Formula & Symmetry & System & Functional & Remark & Result \\
\hline
hexagonal La5Pb3Ru & P63/mcm & - & r2SCAN & - & formation energy relative to the convex hull 52 meV/atom; energy of cohesion 4.50 eV atom⁻¹; DOS at EF 0.79 per eV per atom; Sommerfeld parameter γ from the bare DOS at EF 16.83 mJ/(mol K²); mass density 8.03 g cm⁻³; formation energy with SOC -0.700 eV atom⁻¹ \\
Sr2Ir3PdAs4 & P-4m2 & - & r2SCAN & - & formation energy relative to the convex hull 64 meV/atom; energy of cohesion 4.76 eV atom⁻¹; DOS at EF 0.41 per eV per atom; Sommerfeld parameter γ from the bare DOS at EF 9.6 mJ/(mol K²); mass density 10.06 g cm⁻³; formation energy with SOC -0.701 eV atom⁻¹ \\
monoclinic Al3C3Ti2V4 & C2/c & - & r2SCAN & - & formation energy relative to the convex hull 0.0 meV/atom; energy of cohesion 5.81 eV atom⁻¹; DOS at EF 0.42 per eV per atom; Sommerfeld parameter γ from the bare DOS at EF 12.0 mJ/(mol K²); mass density 4.65 g cm⁻³ \\
tetragonal AlCr4Si & P4/mmm & - & r2SCAN & - & formation energy relative to the convex hull 87 meV/atom; energy of cohesion 3.80 eV atom⁻¹; DOS at EF 0.43 per eV per atom; Sommerfeld parameter γ from the bare DOS at EF 6.12 mJ/(mol K²); mass density 5.80 g cm⁻³ \\
SrLa3Rh4O12 & Pm & - & r2SCAN & - & formation energy relative to the convex hull 0.0 meV/atom; energy of cohesion 5.73 eV atom⁻¹; DOS at EF 0.35 per eV per atom; Sommerfeld parameter γ from the bare DOS at EF 16.6 mJ/(mol K²); mass density 7.40 g cm⁻³ \\
ThAs2 & Pnma & - & r2SCAN & - & formation energy relative to the convex hull 0.0 meV/atom; energy of cohesion 5.12 eV atom⁻¹; DOS at EF 0.06 per eV per atom; Sommerfeld parameter γ from the bare DOS at EF 0.39 mJ/(mol K²); mass density 8.71 g cm⁻³; formation energy with SOC -1.224 eV atom⁻¹ \\
monoclinic Ge2P2S6 & Pc & - & r2SCAN+rVV10 & - & vibrational entropy S_vib at T = 50 K 37 J/(mol K); vibrational entropy S_vib at T = 100 K 101 J/(mol K); vibrational entropy S_vib at T = 200 K 210 J/(mol K); vibrational entropy S_vib at T = 298 K 291 J/(mol K); vibrational entropy S_vib at T = 600 K 451 J/(mol K); vibrational entropy S_vib at T = 1000 K 575 J/(mol K) \\
hexagonal C3SiZr4 & P63/mmc & - & r2SCAN & - & formation energy relative to the convex hull 54 meV/atom; energy of cohesion 7.23 eV atom⁻¹; DOS at EF 0.24 per eV per atom; Sommerfeld parameter γ from the bare DOS at EF 4.56 mJ/(mol K²); mass density 6.06 g cm⁻³ \\
cubic Bi2Ca6NS & Fm-3m & - & r2SCAN+rVV10 & - & formation energy relative to the convex hull 88 meV/atom; energy of cohesion 3.94 eV atom⁻¹; DOS at EF 0.34 per eV per atom; Sommerfeld parameter γ from the bare DOS at EF 8.0 mJ/(mol K²); mass density 4.47 g cm⁻³; formation energy with SOC -1.298 eV atom⁻¹ \\
hexagonal Ge2TiW & P-6m2 & - & PBEsol+DMFT & - & electronic specific heat coefficient Cel/T 5.144 mJ/(mol K²) \\
Y2Sc & C2/m & - & r2SCAN & - & formation energy relative to the convex hull 31 meV/atom; energy of cohesion 4.06 eV atom⁻¹; DOS at EF 0.81 per eV per atom; Sommerfeld parameter γ from the bare DOS at EF 5.76 mJ/(mol K²); mass density 4.04 g cm⁻³ \\
Pd2Sn with Cu on 2 of 16 Pd sites & - & - & r2SCAN & - & volume change relative to the constituent elements -11.8 %; formation enthalpy -0.500 eV/atom; E_hull (compound itself excluded from the hull) 0.030 eV/atom \\
Co2Ni2Ga3Hg & Fmmm & - & PBEsol+DMFT & - & electronic specific heat coefficient Cel/T 26.840 mJ/(mol K²) \\
tetragonal AcLiMgPt2 & I-4m2 & - & r2SCAN & - & formation energy relative to the convex hull 0.0 meV/atom; energy of cohesion 4.55 eV atom⁻¹; DOS at EF 0.42 per eV per atom; Sommerfeld parameter γ from the bare DOS at EF 4.90 mJ/(mol K²); mass density 10.19 g cm⁻³; formation energy with SOC -0.886 eV atom⁻¹ \\
hexagonal Au6CaZn6 & P6/mmm & - & r2SCAN & - & formation energy relative to the convex hull 0.0 meV/atom; energy of cohesion 2.78 eV atom⁻¹; DOS at EF 0.30 per eV per atom; Sommerfeld parameter γ from the bare DOS at EF 9.4 mJ/(mol K²); mass density 12.31 g cm⁻³; formation energy with SOC -0.367 eV atom⁻¹ \\
Sn2PO4 & C2 & - & r2SCAN+rVV10 & - & formation energy relative to the convex hull 98 meV/atom; energy of cohesion 4.91 eV atom⁻¹; DOS at EF 0.07 per eV per atom; Sommerfeld parameter γ from the bare DOS at EF 1.12 mJ/(mol K²); mass density 4.39 g cm⁻³; formation energy with SOC -1.780 eV atom⁻¹ \\
orthorhombic Al6TiW2 & C222 & - & PBEsol+DMFT & - & electronic specific heat coefficient Cel/T 19.017 mJ/(mol K²) \\
an amorphous solid of 49.3% PbO, 50.7% SiO2 by moles & - & - & r2SCAN+rVV10 & a learned potential made the glass & vibrational entropy at room temperature 2.78 k_B per atom; zero-point energy per atom 77.5 meV/atom \\
Tl4OTe & P21/m & - & r2SCAN+rVV10 & - & formation energy relative to the convex hull 69 meV/atom; energy of cohesion 2.92 eV atom⁻¹; DOS at EF 0.018 per eV per atom; Sommerfeld parameter γ from the bare DOS at EF 0.24 mJ/(mol K²); mass density 8.81 g cm⁻³; formation energy with SOC -0.395 eV atom⁻¹ \\
tetragonal PPt5Tl & P4/mmm & - & r2SCAN & - & formation energy relative to the convex hull 0.0 meV/atom; energy of cohesion 5.13 eV atom⁻¹; DOS at EF 0.19 per eV per atom; Sommerfeld parameter γ from the bare DOS at EF 3.22 mJ/(mol K²); mass density 17.82 g cm⁻³; formation energy with SOC -0.243 eV atom⁻¹ \\
cubic NaPrTe2 & Fd-3m & - & r2SCAN+rVV10 & - & vibrational entropy S_vib at T = 50 K 30.4 J/(mol K); vibrational entropy S_vib at T = 100 K 78.0 J/(mol K); vibrational entropy S_vib at T = 200 K 140.0 J/(mol K); vibrational entropy S_vib at T = 298 K 178.8 J/(mol K); vibrational entropy S_vib at T = 600 K 247.6 J/(mol K); vibrational entropy S_vib at T = 1000 K 298.4 J/(mol K) \\
cubic tricopper silicide (Cu3Si) & Pm-3n & - & r2SCAN & - & formation energy relative to the convex hull 73 meV/atom; energy of cohesion 4.09 eV atom⁻¹; DOS at EF 0.35 per eV per atom; Sommerfeld parameter γ from the bare DOS at EF 3.28 mJ/(mol K²); mass density 7.70 g cm⁻³ \\
Ni8Te & I4/mmm & (001) surface, 7.2 Å film & PBEsol+DMFT & - & electronic specific heat coefficient Cel/T 184.50 mJ/(mol K²) \\
SrRhO3 & Imma & - & PBEsol+DMFT & - & electronic specific heat coefficient Cel/T 23.220 mJ/(mol K²) \\